Computed values

1. Heusler ScPd2Sn in Fm-3m, (100) surface, ending in 2 Pd over ScSn: r²SCAN work function 4.49 eV
2. In4 Ir4 Sr3(110) surface in No. 217, terminated by Ir over SrIr2In2: r²SCAN work function 3.86 eV
3. L12 TaCo3 in Pm-3m, (111) surface: r²SCAN work function 4.96 eV
4. Ga1 Mg4 Zn1(110) surface in No. 123, 6.9 Å thick film: r²SCAN+rVV10 work function 3.94 eV
5. Ag6 Au1 Zn2, (110) surface slab, thickness t ≈ 11 Å (ordered-cell indices): GGA-PBEsol work function 4.27 eV
6. P1 Zr3(101) surface in No. 62: r²SCAN work function 3.53 eV
7. La4N2O in R-3m, (11-20) surface, 3.6 Å film: HSE06 work function 2.86 eV
8. F6 Hg1 Na1 Rb2(100) surface in No. 87, 9.2 Å thick film: r²SCAN work function 7.39 eV
9. Ca5 P3(10-12) surface in No. 193: r²SCAN+rVV10 work function 2.93 eV
10. SrIrSi in P4/nmm, (100) surface, 10.2 Å film: r²SCAN work function 3.11 eV
11. Hf1 In1 Pt1 Rh1, (100) surface slab, roughly 8 Å in thickness, outermost In sites occupied by Ga: r²SCAN work function 4.28 eV
12. Ba4InIr3O12 in C2/m, (20-1) surface, ending in half a plane of In over Ba: r²SCAN work function 3.70 eV
13. As1 Eu1 Pt1(001) surface in No. 109, terminated by Pt over Eu: r²SCAN work function 3.92 eV
14. N1 Zr3(010) surface in No. 67, terminated by Zr2N over Zr2N: r²SCAN work function 3.32 eV
15. MoSi2-type Au2Al(100) surface, 10.0 Å thick film: r²SCAN work function 4.59 eV
16. LaScAl2 in P4/mmm, (110) surface, 7.5 Å film: LDA work function 3.60 eV
17. Ag2 Al5 Sr1(011) surface in No. 71, terminated by Sr over Al: r²SCAN work function 2.27 eV
18. Ge2 Pd1 Sr2(010) surface in No. 12, 8.8 Å thick film: LDA work function 2.69 eV
19. As1 P2 Sb1 Zr4(0001) surface in No. 187, terminated by half a plane of Sb over Zr: r²SCAN work function 5.18 eV
20. Al3 Ca2 Si4(001) surface in No. 36, terminated by half a plane of Ca over 2 Si: r²SCAN work function 3.44 eV
21. Li6PdZn2 in R-3m, (21-31) surface: r²SCAN work function 2.74 eV
22. Be1 Ni2 Si2(11-20) surface in No. 164, nonmagnetic calculation: r²SCAN work function 5.03 eV
23. Au2 Bi2 Ge1(110) surface in No. 2, 7.7 Å thick film: PBEsol+D3(BJ) work function 4.01 eV
24. Sc1 Zn2(10-10) surface in No. 194, terminated by Sc2Zn over 2 Zn: r²SCAN work function 3.46 eV
25. C2 In1 S1 Zr4(11-20) surface in No. 187, 6.7 Å thick film: r²SCAN work function 3.15 eV
26. In1 O1 Ti3(130) surface in No. 63: r²SCAN work function 3.85 eV
27. rock-salt YAs in Fm-3m, (110) surface, ending in YAs over YAs: r²SCAN work function 3.83 eV
28. Nb3Sb in Pm-3n, (110) surface, ending in Nb over Nb and Nb: r²SCAN work function 3.59 eV
29. B2 PdBe(100) surface, terminated by Pd over Be: r²SCAN work function 4.88 eV
30. Cu1 La1 Si1(11-24) surface in No. 194: r²SCAN work function 3.23 eV
31. Al2 Ni1 Pd6, (001) surface slab, thickness ≈ 12 Å, indexed as {110} in the underlying tetragonal cell, Mg substituted for the outermost Al: HSE06 (remark: doubtful: the cells may be in different spin or electronic states, so their differences needn't come from the stated change) work function 4.23 eV
32. Fe6 Ga1 Ge1(112) surface in No. 123, terminated by Fe6 Ga1 Ge1 over Fe6 Ga1 Ge1: r²SCAN work function 4.68 eV